Calculations on VPd3 in P63/mmc (-0.75% biaxial strain in the (0001) plane) with DFT-r2SCAN yield a DOS near E<sub>F</sub> (about ±0.2 eV) of 0.635 states/eV per atom, a spin polarization ratio near the Fermi energy of 65.32 %, a largest single-site spin moment (m<sub>max</sub>) of 1.385 μ_B, an orbital magnetic moment of the most magnetic element of 0.003 μ_B, an energy relative to the unstrained structure of 1.504 meV/atom and a mean in-plane normal stress in the tension-positive convention of -2.713 GPa.
With r2SCAN with HSE06's shift, we obtain for 77TiO₂-9.8Nb₂O₅-5.2Ga₂O₃-8ZrO₂ glass (mol%) (remark: a learned potential made the glass) a calculated band gap energy by the Tauc method of 4.039 eV and a real part of the refractive index at 633 nm of 2.333.
With r2SCAN+rVV10 shifted to the HSE06 gap, we obtain for CsGdZnTe2Se in Cmcm a calculated absorption onset energy minus bandgap of 0.16 eV, a direct absorption onset at α = 10 μm⁻¹ of 2.64 eV, an α at 589 nm (direct transitions only) of 0.034 per μm and a maximum theoretical PV efficiency for a 0.5-micrometer-thick absorber (direct absorption only) of 16.6 %.
With DFT-r2SCAN, we obtain for BaLa<sub>3</sub>Mg<sub>4</sub> in Pmmm, #47 an imaginary part of the interband dielectric function at 0.5 eV of 46, an imaginary part of the interband dielectric function at 0.75 eV of 31, an imaginary part of the interband dielectric function at 1 eV of 30, an imaginary part of the interband dielectric function at 1.25 eV of 29, an imaginary part of the interband dielectric function at 1.5 eV of 23 and an imaginary part of the interband dielectric function at 2 eV of 15.